When Hg₂MgO₆Zn₃ in Pm, #6 is calculated with hybrid DFT (HSE06), the V/N is 12.1 Å^3/atom. When Sc4S3 in R-3m (spin-orbit: if heavy) is calculated with linear response in r2SCAN, the λ_ep is 0.35. We ran HSE06+BSE on C₂Lu₂N₄O in C2/c, #15 (fixed La₂C₂N₄O cell) (remark: doubtful) and found that its exciton binding energy (lowest direct state) is 0.584 eV, its lowest bright exciton energy is 3.987 eV and its BSE refractive index at 589 nm is 2.205. When amorphous In57Zn22Sn13Ga8 oxide is calculated with r2SCAN+rVV10 (remark: a learned potential made the glass), the ρ is 6.49 g/cm^3. We ran DFT (r2SCAN) on EuZn2Ge2 in I4/mmm and found that its mean imaginary dielectric constant ε₂ due to interband transitions at wavelengths of 800 to 2500 nm is 22. When CaFeO₅Ta in C2/c, #15 is calculated with r2SCAN+U, the CBM effective mass is 6.50 mₑ. We ran r2SCAN+rVV10 on Ag₂SbSe₄Sn in I4/mmm, #139 and found that its silver 4d occupation number per atom is 9.8, its band center ε_4d − E_F of occupied Ag states is -3.72 eV, its tin 5s occupation number per atom is 1.7, its band center ε_5s − E_F of occupied Sn states is -6.32 eV, its tin 5p occupation number per atom is 1.9 and its antimony 5s occupation number per atom is 1.9. We ran r2SCAN + spin-orbit coupling on electrons in Rb2PbCl6 in Fm-3m and found that its 300 K Seebeck coefficient when doped to 1e+18 carriers per cubic centimeter is -379 μV/K, its 300 K Seebeck coefficient when doped to 1e+19 carriers per cubic centimeter is -191 μV/K and its 300 K Seebeck coefficient when doped to 1e+20 carriers per cubic centimeter is -59 μV/K. We ran AM05 on CaCl₂I₂Rb₂ in I4/mmm, #139 and found that its computed energy gap is 4.17 eV. When Cl₆KNaTh in P3̄1c, #163 is calculated with r2SCAN+rVV10 shifted to the HSE06 gap, the energy at which direct absorption first reaches 1 per micrometre is 6.79 eV, the computed onset energy in excess of the band gap E_g is 0.03 eV, the energy at which direct absorption first reaches 10 per micrometre is 6.94 eV, the direct absorption coefficient at 589 nm is 0.00 per μm and the ideal solar cell efficiency η (thickness L = 0.5 μm, direct absorption) is 0.0 %. When F at the Te position (F_Te) in tetradymite-type Bi₂Se₂Te is calculated with r2SCAN+rVV10 with HSE06 band edges, the ZPL energy for hole capture by the -1 charge state is 0.65 eV, the reorganization energy for hole capture by the q = -1 defect is 0.35 eV, the avg. phonon energy (h⁺ capture at q = -1) is 12 meV, the lower-bound Huang-Rhys factor for capture of a hole by the defect with charge -1 is 28.9 and the classical activation barrier to radiationless hole capture at a centre of charge -1 is 0.07 eV. When As₂Cu₄Y in P4₂/mnm, #136 is calculated with DFT (r2SCAN), the unscreened Drude plasma frequency ħω_p is 4.14 eV, the smallest eigenvalue of the unscreened plasma frequency tensor is 3.94 eV, the ħω of the lowest plasmon is 16.42 eV, the fraction of incident sunlight absorbed by an opaque specimen is 50 %, the visible light transmittance of a 10 nm film is 22 % and the spectral width of the hyperbolic regime is 0.00 eV. When AlPtRuSc in F4̄3m, #216 is calculated with DFT (r2SCAN), the average net Bader charge per Sc atom is 1.59 e, the average net Bader charge per Ru atom is -1.29 e, the average net Bader charge per Pt atom is -2.15 e and the average net Bader charge per Al atom is 1.86 e. We ran PBEsol+D3 on NaHS (sodium hydrosulfide) in I4/m, #87 (+1.2% equibiaxial strain in (001)) and found that its V/N is 16.2 Å^3/atom. We ran DFT (r2SCAN) on InMnRh₂ in Fm3̄m, #225 and found that its indium 5p occupation number per atom is 2.2 and its band center ε_5p − E_F of occupied In states is -3.55 eV. When BaBi₂Ga₂O₇ in C2, #5 (at 300 kelvin) is calculated with DFT (r2SCAN), the phonon thermal conductivity in the a direction inside one 100 nm grain is 1.4 W m-1 K-1, the lattice thermal conductivity along the b axis within a single 100 nm grain is 1.1 W m-1 K-1 and the lattice thermal conductivity κ_L of an individual 100 nm crystallite along the c axis is 1.0 W m-1 K-1. When Ho₂K₃PmSe₆ in C2/m, #12 is calculated with r2SCAN+rVV10 (remark: 4f levels left out), the convex hull distance ΔE_hull is 2 meV atom⁻¹ and the mass density is 5.13 g/cm^3. When the (112̄0) facet of Al₂PdRh in R3̄m, #166 is calculated with DFT (r2SCAN), the work function φ is 4.91 eV. When CeNa₃Np₂Te₆ in C2/m, #12 is calculated with r2SCAN+rVV10, the [101̄]-direction electron mass is 1.9 mₑ, the [101]-direction electron mass is 3.3 mₑ and the electron effective mass along the b axis is 3.3 mₑ. We ran DFT (r2SCAN) on Ba₂GaLiP₂Se in I4̄m2, #119 and found that its shear elastic modulus is 28 GPa and its E-modulus is 70 GPa. We ran DFT (r2SCAN) on Mg₃Ru in Pmmn, #59 and found that its volume-normalised absorption cross-section of a small spherical particle in water over 400–700 nm is 16 μm²/μm³ and its volume-normalised absorption cross-section of a small spherical particle in water over 700–1350 nm is 4.9 μm²/μm³. We ran r2SCAN+U on MnO₆Sm₂Ti in P2₁/c, #14 and found that its B_0 is 173 GPa. We ran DFT (PBEsol) on Br₃ClH₂LiRb in P1, #1 and found that its V/N is 25.6 Å^3/atom. When Cs₃F₃H₁₂N₄ in I4̄3d, #220 is calculated with DFT (r2SCAN), the convex hull distance ΔE_hull is 0.0 meV atom⁻¹, the cohesive energy (E_coh) is 3.40 eV atom⁻¹ and the mass density is 3.21 g/cm^3.